With r2SCAN, we obtain for PrO(NO3) [P-62c, No. 190] a unit cell volume (Z = 6) of 452.5 Å³. With Stillinger-Weber (force field), we obtain for Cd6S2Te3Se [P1, No. 1] a unit cell volume of 355.4 Å³ and a number of formula units Z of 1.